crystal  space group  system  functional  surface EA (DD-RSH-CAM) [eV]  IP (DD-RSH-CAM, most stable surface) [eV]
Ca(SeCN)2  C2/c  (001) surface  DD-RSH-CAM, as a correction to r2SCAN  2.61  7.90